DFT results

Compound  Symmetry  Theory  Result
PuIn₅  Cmmm  r2SCAN  maximum local magnetic moment 5.38 μ_B; saturation magnetic polarisation Js 0.00 T; Fermi-level spin polarization magnitude 0.00 %; FM stabilisation energy against the most favourable competing order -46 meV per magnetic atom
CaCu₃O₄  Pm3̄n  HSE06  maximum local magnetic moment 0.68 μ_B; saturation magnetic polarisation Js 0.00 T; FM stabilisation energy against the most favourable competing order -46 meV per magnetic atom
FeCo₂Cu  P4/nmm  r2SCAN  maximum local magnetic moment 2.97 μ_B; saturation magnetic polarisation Js 1.66 T; Fermi-level spin polarization magnitude 49 %; FM stabilisation energy against the most favourable competing order 12 meV per magnetic atom
TaCo4Al3  I4/mmm  r2SCAN  maximum local magnetic moment 0.77 μ_B; saturation magnetic polarisation Js 0.27 T; Fermi-level spin polarization magnitude 45 %; FM stabilisation energy against the most favourable competing order 19 meV per magnetic atom